## L10 MnGa
DFT-r2SCAN results
heat capacity at constant volume (50 K): 11.6 J/(mol K)
heat capacity at constant volume (100 K): 31.2 J/(mol K)
heat capacity at constant volume (200 K): 43.8 J/(mol K)
heat capacity at constant volume (298 K): 47.0 J/(mol K)
heat capacity at constant volume (600 K): 49.2 J/(mol K)
heat capacity at constant volume (1000 K): 49.6 J/(mol K)

## tetragonal YRu4Sn6 in I-42m
DFT-r2SCAN results
vibrational contribution to the entropy at 50 K: 50 J/(mol K)
vibrational contribution to the entropy at 100 K: 151 J/(mol K)
vibrational contribution to the entropy at 200 K: 305 J/(mol K)
vibrational contribution to the entropy at 298 K: 407 J/(mol K)
vibrational contribution to the entropy at 600 K: 594 J/(mol K)
vibrational contribution to the entropy at 1000 K: 733 J/(mol K)

## orthorhombic LaCr2C2 in Fddd
DFT-r2SCAN results
energy above the convex hull: 94 meV/atom
atomization energy per atom: 5.34 eV/atom
N(EF): 0.41 per eV per atom
γ_band: 4.85 mJ/(mol K²)
ρ: 6.68 g/cm^3

## Al3B3P4As2 in P3m1
DFT-r2SCAN results
lowest ω_opt(Γ) (< 0 if imaginary): 62.86 cm^-1
direction-averaged CLTE at room temperature: 3.190 ppm/°C
average Grüneisen parameter at room temperature: 0.526
molar heat capacity at constant pressure and 300 K: 228.5 J/(mol K)
S(298.15 K): 231.2 J/(mol K)

## rhombohedral LiSc3Cl8 in R-3m
r2SCAN+rVV10 results
energy above the convex hull: 0.0 meV/atom
atomization energy per atom: 4.40 eV/atom
N(EF): 0.23 per eV per atom
γ_band: 6.4 mJ/(mol K²)
ρ: 2.61 g/cm^3

## orthorhombic MnIrGe in Pnma
DFT-r2SCAN results
energy above the convex hull: 7 meV/atom
atomization energy per atom: 5.16 eV/atom
N(EF): 0.22 per eV per atom
γ_band: 1.56 mJ/(mol K²)
ρ: 11.63 g/cm^3
E_form (SOC): -0.400 eV/atom

## cubic LiLu2Ir in Fm-3m
DFT-r2SCAN results
energy above the convex hull: 0.0 meV/atom
atomization energy per atom: 5.03 eV/atom
N(EF): 0.44 per eV per atom
γ_band: 4.12 mJ/(mol K²)
ρ: 11.79 g/cm^3
E_form (SOC): -0.691 eV/atom

## Gd4B3C4 in P2/m
DFT-r2SCAN results
energy above the convex hull: 5 meV/atom
atomization energy per atom: 6.44 eV/atom
N(EF): 0.16 per eV per atom
γ_band: 4.3 mJ/(mol K²)
ρ: 7.43 g/cm^3

## monoclinic Ni3Cu4 (001) surface in C2/m, 10.4 Å thick layer
PBEsol+DMFT results
Sommerfeld parameter γ: 48.440 mJ/(mol K²)

## trigonal CuGa2S4 in P-3m1, in the CrGa2S4 lattice
PBEsol+DMFT results
Sommerfeld parameter γ: 7.105 mJ/(mol K²)

## tetragonal GdBi2O4Br in P4/mmm
DFT-r2SCAN results
heat capacity at constant volume (50 K): 53.6 J/(mol K)
heat capacity at constant volume (100 K): 96.8 J/(mol K)
heat capacity at constant volume (200 K): 148.8 J/(mol K)
heat capacity at constant volume (298 K): 172.0 J/(mol K)
heat capacity at constant volume (600 K): 192.0 J/(mol K)
heat capacity at constant volume (1000 K): 196.8 J/(mol K)

## tetragonal BaYSn2 in P4/mmm
DFT-r2SCAN results
energy above the convex hull: 108 meV/atom
atomization energy per atom: 3.91 eV/atom
N(EF): 0.48 per eV per atom
γ_band: 4.56 mJ/(mol K²)
ρ: 6.00 g/cm^3
E_form (SOC): -0.745 eV/atom

## trigonal Rb3AgPd2F9 in P-3m1
DFT-r2SCAN results
energy above the convex hull: 13 meV/atom
atomization energy per atom: 3.54 eV/atom
N(EF): 0.21 per eV per atom
γ_band: 7.3 mJ/(mol K²)
ρ: 5.14 g/cm^3

## tetragonal RbLiS in P4/nmm
DFT-r2SCAN results
heat capacity at constant volume (50 K): 22.5 J/(mol K)
heat capacity at constant volume (100 K): 43.5 J/(mol K)
heat capacity at constant volume (200 K): 62.4 J/(mol K)
heat capacity at constant volume (298 K): 68.7 J/(mol K)
heat capacity at constant volume (600 K): 73.2 J/(mol K)
heat capacity at constant volume (1000 K): 74.1 J/(mol K)

## Mg2B2O5 in P-1
DFT-r2SCAN results
heat capacity at constant volume (50 K): 8.1 J/(mol K)
heat capacity at constant volume (100 K): 40.5 J/(mol K)
heat capacity at constant volume (200 K): 99.0 J/(mol K)
heat capacity at constant volume (298 K): 135.0 J/(mol K)
heat capacity at constant volume (600 K): 187.2 J/(mol K)
heat capacity at constant volume (1000 K): 207.9 J/(mol K)

## tetragonal NbV2Ga in P42/mmc, double counting: fixed, bands: pbesol, kelvin: 600
PBEsol+DMFT at 600 K with a fixed double counting results
minimum of the magnetic-ion character at the VBM and at the CBM (DMFT, 0 if gapless or if the gap is set by a wide band): 0.00 %
electronic heat capacity coefficient by DMFT: 29.2 mJ/(mol K²)

## cubic ordered Hf0.5Zr0.5Co2 in F-43m
PBEsol+DMFT results
Sommerfeld parameter γ: 13.806 mJ/(mol K²)

## orthorhombic NbPt2 in Immm
PBEsol+DMFT results
Sommerfeld parameter γ: 3.885 mJ/(mol K²)

## tetragonal Sc4RuCo in P4/mmm
PBEsol+DMFT results
Sommerfeld parameter γ: 17.076 mJ/(mol K²)

## rhombohedral Bi3In3Se8 in R-3m
r2SCAN+rVV10 results
heat capacity at constant volume (50 K): 188 J/(mol K)
heat capacity at constant volume (100 K): 287 J/(mol K)
heat capacity at constant volume (200 K): 332 J/(mol K)
heat capacity at constant volume (298 K): 342 J/(mol K)
heat capacity at constant volume (600 K): 347 J/(mol K)
heat capacity at constant volume (1000 K): 349 J/(mol K)

## orthorhombic RuSi2 in Cmce
DFT-r2SCAN results
heat capacity at constant volume (50 K): 4.8 J/(mol K)
heat capacity at constant volume (100 K): 22.8 J/(mol K)
heat capacity at constant volume (200 K): 51.0 J/(mol K)
heat capacity at constant volume (298 K): 62.1 J/(mol K)
heat capacity at constant volume (600 K): 71.4 J/(mol K)
heat capacity at constant volume (1000 K): 73.5 J/(mol K)

## FeNiAl12 in Amm2
DFT-r2SCAN results
energy above the convex hull: 52 meV/atom
atomization energy per atom: 3.88 eV/atom
N(EF): 0.43 per eV per atom
γ_band: 14.1 mJ/(mol K²)
ρ: 3.52 g/cm^3

## monoclinic Ti2NbMoSe8 in Cm, (100)-plane biaxial strain: +0.5%
PBEsol+DMFT results
Sommerfeld parameter γ: 34.88 mJ/(mol K²)

## orthorhombic AgNi5 in Cmmm
PBEsol+DMFT results
Sommerfeld parameter γ: 127.02 mJ/(mol K²)

## cubic Ra2CdRuO6 in Fm-3m
DFT-r2SCAN results
energy above the convex hull: 0.0 meV/atom
atomization energy per atom: 4.67 eV/atom
N(EF): 0.51 per eV per atom
γ_band: 12.0 mJ/(mol K²)
ρ: 8.54 g/cm^3
E_form (SOC): -1.936 eV/atom

## La3Si2O8F in C2/c
DFT-r2SCAN results
vibrational contribution to the entropy at 50 K: 22 J/(mol K)
vibrational contribution to the entropy at 100 K: 80 J/(mol K)
vibrational contribution to the entropy at 200 K: 193 J/(mol K)
vibrational contribution to the entropy at 298 K: 287 J/(mol K)
vibrational contribution to the entropy at 600 K: 489 J/(mol K)
vibrational contribution to the entropy at 1000 K: 657 J/(mol K)

## hexagonal Ta6CoAl2 in P-62m
DFT-r2SCAN results
energy above the convex hull: 62 meV/atom
atomization energy per atom: 6.83 eV/atom
N(EF): 0.48 per eV per atom
γ_band: 10.08 mJ/(mol K²)
ρ: 13.31 g/cm^3
E_form (SOC): -0.216 eV/atom

## tetragonal NbAg4 in I4/m, (001)-plane biaxial strain: -3%
PBEsol+DMFT results
Sommerfeld parameter γ: 13.640 mJ/(mol K²)

## tetragonal La5AlSe4 in I4/m
r2SCAN+rVV10 results
energy above the convex hull: 34 meV/atom
atomization energy per atom: 5.45 eV/atom
N(EF): 0.41 per eV per atom
γ_band: 9.6 mJ/(mol K²)
ρ: 5.91 g/cm^3

## monoclinic CoPt3Ni4 in C2
PBEsol+DMFT results
Sommerfeld parameter γ: 124.56 mJ/(mol K²)

## Cr5Co6Ru in Cmmm
DFT-r2SCAN results
energy above the convex hull: 181 meV/atom
atomization energy per atom: 4.16 eV/atom
N(EF): 0.56 per eV per atom
γ_band: 16.0 mJ/(mol K²)
ρ: 8.44 g/cm^3

## monoclinic W2CuP3 in C2/m
DFT-r2SCAN results
energy above the convex hull: 63 meV/atom
atomization energy per atom: 5.29 eV/atom
N(EF): 0.34 per eV per atom
γ_band: 4.86 mJ/(mol K²)
ρ: 10.07 g/cm^3
E_form (SOC): -0.270 eV/atom